compound & space group & theory & result \\
\hline
LuRhO$_3$ perovskite & - & Boltzmann equation in r²SCAN & average frequency-normalised phonon linewidth at 300 K (Boltzmann transport, r2SCAN) 17.03 % \\
MgHfN2 & I41/amd & Boltzmann equation in r²SCAN & average frequency-normalised phonon linewidth at 300 K (Boltzmann transport, r2SCAN) 1.63 %; avg. lattice thermal conductivity (LTC) at 300 K with the r2SCAN meta-GGA 15.3 W/(m·K) \\